Simulation summary

With r²SCAN, we obtain for Sm3RuO7 (Amm2) a single-axis rms displacement u_rms (Sm, 0 K) of 0.033 Å, a single-axis rms displacement u_rms (Ru, 0 K) of 0.030 Å and a single-axis rms displacement u_rms (O, 0 K) of 0.058 Å. Calculations on interstitial Zn in 8H-ZnS (P63mc) (in the growth that favours it most) with r2SCAN with HSE06 band edges (remark: further charges may be stable) yield a formation energy E_f of the defect with charge +2 for a Fermi level at the top of the valence band of -1.28 eV, a formation energy E_f of the defect with charge +1 for a Fermi level at the top of the valence band of 0.99 eV and a formation energy E_f of the defect with charge 0 for a Fermi level at the top of the valence band of 3.37 eV. Calculations on ZnCdMgTe₃ (Imm2, no. 44) with LDA (remark: doubtful: it includes the strain energy of another functional's geometry) yield an E_f of -0.43 eV per atom. Calculations on PdS₂ (P2₁/c, no. 14) (temperature: 600, bands: hse06, carriers: electrons, doping: 19) with phonons at Γ and the response to a field (r2SCAN+rVV10) yield an εs (AMSET input) of 12.9 and an effective polar optical phonon energy ħω_po of 12 meV. Calculations on SiTe₂ (Ibam, no. 72) with AFQMC yield a crystal binding energy relative to isolated atoms of 3.231 eV per atom. With PBEsol, we obtain for MoRh2Al3 (P4/mmm) a theoretical band-gap energy of 0.00 eV. With r2SCAN+rVV10, we obtain for NdKS₂ (R3̄m, no. 166) (300 K) a v_median of heat carriers along the axis of largest κ of 1.8 km s⁻¹ and a median heat-carrier lifetime in the most thermally conductive direction of 9.0 ps. With r²SCAN, we obtain for Y₄Si₂O₇S₃ (I4₁/amd, no. 141) an EFG tensor eigenvalue Vzz for Si of 2.69 ×10²¹ V/m² and a (Vxx − Vyy)/Vzz at the Si site of 1. Calculations on C26H18Br4CuN4O2 (P-1) with r2SCAN+rVV10 yield a closest N–H contact distance of 1.01 Å, a closest H–C contact distance of 1.08 Å, a closest N–C contact distance of 1.32 Å, a closest C–O contact distance of 1.36 Å, a smallest carbon–carbon separation d_min of 1.37 Å and a closest C–Br contact distance of 1.89 Å. Calculations on Ca₃GeTe₄ (Pmn2₁, no. 31) with r2SCAN+rVV10 yield a mh* along c of 0.55 m_0, a m*h,b of 0.61 m_0 and a hole effective mass along a of 1.9 m_0. With r2SCAN+SOC, we obtain for In₃Pt₂ (P3̄m1, no. 164) an average DOS within approximately ±0.2 eV of the Fermi level of 0.217 states/eV per atom. Calculations on BaPdO3 (P63/mmc) with r²SCAN (remark: doubtful) yield a reciprocal of the direction-averaged inverse hole effective mass of 2.897 m_0. Calculations on Ba3YRu2O9 (P-3m1) with HSE06 yield a theoretical single-spin-channel band gap of 3.39 eV. Calculations on In₄Mg₇Sr₃ (C2/m, no. 12) with r²SCAN yield an elastic tensor component C46 of -1.8 GPa. Calculations on Ba3Ir(CN)3 (P63/m) with r²SCAN yield a bandgap pressure coefficient αP of -2.2 meV/GPa, a theoretical volumetric deformation potential of the energy gap of 0.12 eV, a theoretical volume deformation potential of the minimum direct band gap of -1.43 eV and a bulk modulus (K) of 55.1 GPa. With HSE06, we obtain for tetragonal WBaO₄ (+2% (100) biaxial strain) a volume per atom of 17.3 Å3/atom. With r2SCAN + SOC, we obtain for Cr2TeO6 (P42/mnm) a chromium orbital moment m_orb for S ∥ c of -0.027 μ_B and an orbital magnetic moment of chromium with spins along the a axis of -0.028 μ_B. With r2SCAN+U, we obtain for Ni₂Tl₂NaF₇ (I4/mmm, no. 139) a mean Na Bader volume of 9.7 Å^3, a mean Tl Bader volume of 27.2 Å^3, a mean Ni Bader volume of 8.3 Å^3 and a mean F Bader volume of 13.5 Å^3. With r2SCAN+rVV10 with HSE06 band edges, we obtain for Ga₂AsP(100) [zincblende (110)] on a HgCdTe₂(100) [zincblende (110)] substrate a VBO (film relative to the substrate) of -0.21 eV and a CBO (film relative to the substrate) of 1.12 eV. With r²SCAN, we obtain for V₂Ti₃Ge₃ (P6₃/mcm, no. 193) a W_adh with Ru(0001) (DFT, r²SCAN) of 3.91 J/m². With PET-OMAD-S+D3(BJ) (machine-learned potential), we obtain for Ga₂SiSe (I4̄2d, no. 122) a K0 of 65 GPa. With r²SCAN, we obtain for AmCl3 (P63/m) an absolute local spin moment on Am including SOC of 5.64 μ_B and a total spin moment (SOC included) of 5.83 μB per formula unit. With SCAN+rVV10, we obtain for InZn₆SrBa (P3m1, no. 156) (remark: doubtful: it includes the strain energy of another functional's geometry) an E_f of -0.23 eV per atom. Calculations on SiC₂N₄(100) on a Ba₂ZrO₄(001) substrate with r2SCAN+rVV10 with HSE06 band edges yield a VBO (film relative to the substrate) of -0.384 eV and a CBO (film relative to the substrate) of 0.569 eV.